hexagonal CuY3GeSe7 in P63, Cr_Cu center by r2SCAN with HSE06 band edges (remark: further charges may be stable) => photoluminescence linewidth at 300 K for recombination of a valence-band hole with the defect in charge state +1 0.40 eV
monoclinic Ti6KC4O4 in P21/m, (001) surface plane by r2SCAN meta-GGA => surface energy σ 0.48 J/m²